{"formula": "(100)-oriented Hf3NbCN2 surface", "sg": "I4mm, tetragonal", "case": "11.2 Å film", "xc": "r2SCAN+SOC", "WF [eV]": 3.05}
{"formula": "(211)-oriented Fe5Al8 surface", "sg": "I-43m, cubic", "case": "outermost layer a half layer of Al, subsurface FeAl", "xc": "r²SCAN", "WF [eV]": 4.22}